DFT results

| crystal | space group | system | theory | remark | result |
|---|---|---|---|---|---|
| Ca$_{2}$RhVO$_{6}$ | P2$_{1}$/c, No. 14 | - | DFT (r2SCAN) | - | single-crystal elastic constant C11 291 GPa; single-crystal elastic constant C12 170 GPa; single-crystal elastic constant C13 119 GPa; single-crystal elastic constant C22 297 GPa; single-crystal elastic constant C23 122 GPa; single-crystal elastic constant C33 355 GPa |
| NbIr$_{5}$Al$_{4}$ | P4/mmm, No. 123 | - | DFT (r2SCAN) | - | partial DOS of Nb 4d states at E$_{F}$ per eV and Nb atom 0.61; partial DOS of Ir 5d states at E$_{F}$ per eV and Ir atom 0.16; partial DOS of Al 3p states at E$_{F}$ per eV and Al atom 0.055 |
| EuAl$_{2}$O(BO$_{3}$)$_{2}$ | R32, No. 155 | - | DFT (r2SCAN) | - | cell volume per atom 14 Å3/atom |
| LaCo$_{4}$Sn$_{6}$ | I$\bar{4}$2m, No. 121 | - | DFT (r2SCAN) | - | density of states at the Fermi level with spin-orbit coupling 0.47 per eV per atom |
| Ni$_{2}$Al$_{3}$ | I4/mmm, No. 139 | - | DFT (r2SCAN) | - | cell volume per atom 12 Å3/atom |
| Ca$_{3}$AuSn$_{3}$ | C2/m, No. 12 | neutral Sn vacancy (V$_\text{Sn}$), μ_Sn at the Sn-rich limit | DFT (r2SCAN) | - | energy of formation 1.5 eV |
| Pb$_{6}$CdSe$_{7}$ | I4/mmm, No. 139 | biaxial ε$_{∥}$ = +1%, (110) plane | DFT (r2SCAN) | - | cell volume per atom 29 Å3/atom |
| Ba$_{3}$GaSe$_{4}$Cl | Pnma, No. 62 | - | hybrid DFT (HSE06) | - | theoretical direct gap E$_{g}$^dir 3.70 eV; theoretical E$_{g}$ (with SOC) 3.63 eV |
| ordered Hf$_{0.5}$Ti$_{0.5}$S$_{2}$ | P$\bar{3}$m1, No. 164 | - | HSE06+D3(BJ) | - | theoretical minimum vertical band gap 1.312 eV |
| C$_{14}$H$_{10}$CdN$_{12}$S$_{2}$ | P2$_{1}$/c, No. 14 | - | r2SCAN+rVV10 | - | mean Bader effective charge Q$_{B}$ of Cd 1.28 e; mean Bader effective charge Q$_{B}$ of C 0.58 e; mean Bader effective charge Q$_{B}$ of N -0.94 e; mean Bader effective charge Q$_{B}$ of H 0.14 e; mean Bader effective charge Q$_{B}$ of S 0.16 e |
| ThNi5 | P6/mmm | - | DFT (r2SCAN) | - | net magnetization 0.2 μ_B/atom |
| TiTaSi3C5 | P3m1 | - | DFT (PBEsol) | without LO-TO splitting | highest-frequency Γ mode without LO–TO splitting 792 1/cm |
| AlP(110) on CuInS$_{2}$(110) | - | - | r2SCAN+rVV10 | - | work of separation W$_{sep}$ 1.84 J m⁻²; minimum interfacial distance 2.25 Å; interfacial dipole energy 0.0889 eV |
| Sr$_{4}$Pt$_{3}$Zn | Pmm2, No. 25 | - | DFT (r2SCAN) | - | formation energy per atom -0.8 eV atom⁻¹ |
| NaBrF6 | R-3m | - | optB88-vdW | without LO-TO splitting | highest-frequency Γ mode without LO–TO splitting 552 1/cm |
| LiGaTi$_{2}$O$_{6}$ | C2/m, No. 12 | - | DFT (PBEsol) | - | cell volume per atom 11 Å3/atom |
| La$_{6}$Mg$_{23}$Se | Fm$\bar{3}$m, No. 225 | - | DFT (r2SCAN) | - | EFG V$_{zz}$ (La) 3.23 ×10²¹ V/m²; EFG asymmetry parameter η at the La site 0.00; magnitude of e²qQ/h at the La site 16.1 MHz; highest La NQR frequency 3.45 MHz; EFG V$_{zz}$ (Se) 0.00 ×10²¹ V/m² |
| TaMnIr2 | I4/mmm | - | DFT (r2SCAN) | - | electronic density of states at the Fermi level N(E$_{F}$) 0.26 per eV per atom |
| GaI | Fm$\bar{3}$m, No. 225 | - | r2SCAN+D4 | - | formation energy per atom -0.3 eV atom⁻¹ |
| ScZn$_{2}$In | P4/mmm, No. 123 | - | DFT (r2SCAN) | - | partial DOS of Sc 3d states at E$_{F}$ per eV and Sc atom 1.33; partial DOS of Zn 3d states at E$_{F}$ per eV and Zn atom 0.015; partial DOS of In 5s states at E$_{F}$ per eV and In atom 0.019; partial DOS of In 5p states at E$_{F}$ per eV and In atom 0.45 |
| Ba$_{2}$PuO$_{2}$(PO$_{4}$)$_{2}$ | C2/m, No. 12 | - | DFT (r2SCAN) | - | energy above hull (E$_{hull}$) 0.0 meV atom⁻¹; cohesive energy (E$_{coh}$) 5.80 eV atom⁻¹; ρ 5.26 g/cm³; formation energy E$_{f}$ calculated with spin–orbit coupling (SOC) -2.990 eV atom⁻¹ |
| TlFe$_{3}$(SO$_{4}$)$_{2}$(OH)$_{6}$ | R$\bar{3}$m, No. 166 | - | hybrid DFT (HSE06) | - | theoretical direct gap E$_{g}$^dir 2.75 eV; theoretical E$_{g}$ (with SOC) 2.71 eV |
| NaAgHgBr$_{4}$ | Imma, No. 74 | - | hybrid DFT (HSE06) | - | theoretical band-gap energy 2.0 eV |
| InAl4AsSb4 | I-4 | at 1 GPa | WC | - | theoretical band-gap energy 1.2 eV |